{"compound": "L10 MnNi", "method": "LDA (VWN)", "net magnetic moment [μB/formula unit]": 0.00}
{"compound": "NbCo₄Mo", "space_group": "C2/m, monoclinic", "method": "PBEsol+SOC", "remark": "another spin order may be lower", "net magnetic moment [μB/formula unit]": 2.96}